DFT results

We ran r²SCAN on Li₃Tb₂HoSe₆ in No. 12 and found that its ΔH_f is -1.96 eV per atom.

We ran HSE06+D3 on CuTaN2 in I-42d and found that its ΔH_f is -0.51 eV per atom.

When RhPd₃Bi₈ in No. 10 is calculated with r2SCAN+rVV10, the ΔH_f is -0.21 eV per atom.

We ran LDA on HfMg₅ in No. 65 (remark: doubtful: it includes the strain energy of another functional's geometry) and found that its ΔH_f is 0.12 eV per atom.